First-principles data

formula  symmetry  method  remark  result
MgZrPdAg  #216  LDA  -  cell volume 275.8 Å³; number of atoms in the cell 16
zinc-blende magnesium telluride  -  PET-OMat-S+D3(BJ) (machine-learned potential)  -  cell volume (Z = 4) 264.7 Å³
HgZnPo2O6  #146  r²SCAN+D4  -  cell volume (hexagonal axes, 30 atoms) 424.2 Å³
lonsdaleite (carbon)  #194  MS2  -  cell volume (4 atoms) 22.50 Å³
chromium ditelluride  #58  r2SCAN  not the ground state  cell volume (Z = 2) 153.0 Å³
1T-iridium ditelluride  -  LDA  -  cell volume (3 atoms) 70.50 Å³
Ba3Pd2  R-3m  r2SCAN  -  cell volume (hexagonal axes) 625.6 Å³; number of atoms in the cell 15; volume per atom 41.71 Å³
NaPt4Ga2  #136  r2SCAN  -  cell volume (14 atoms) 238.1 Å³; volume per atom 17.01 Å³
PdAg3  I4/mmm  r2SCAN  -  cell volume (8 atoms) 132.8 Å³
TaV2Co5  I4/mmm  r2SCAN  -  cell volume 197.0 Å³; number of atoms in the cell 16
wolframite-type magnesium wolframate  #13  PBEsol  -  cell volume 131.2 Å³; number of atoms in the cell 12; volume per atom 10.94 Å³
RhBe3  P63/mmc  r2SCAN  -  cell volume 74.64 Å³; number of formula units Z 2; volume per atom 9.330 Å³